Crystal; Symmetry; Case; Theory; Calculated band gap [eV]
ordered Cd0.5Zn0.5O; P3m1, no. 156; -; HSE06; 1.49
ordered BeGe0.5Si0.5N2; I-4, no. 82; -; G0W0 with spin-orbit coupling; 5.38
RaLaMgRuO6; I-4, no. 82; -; HSE06; 2.50
Y2WCrC3; Cm, no. 8; -; r2SCAN; 0.00
PtGaF6; C2/m, no. 12; -; HSE06; 0.00
AlGaNP; P1, no. 1; +0.75% uniaxial strain along [100]; AM05; 0.00
InIrS3; R-3, no. 148; -; HSE06; 1.81
PdInSn; Fmmm, no. 69; -; r2SCAN; 0.00
La2TaRh3As4; P-4m2, no. 115; -; r2SCAN; 0.00
SrCeNi2P2; P-3m1, no. 164; -; HSE06; 0.00
Eu(OH)2I; P2_1/m, no. 11; -; HSE06; 0.00
Sr2Cu2Cl7; C2/m, no. 12; -; HSE06; 1.13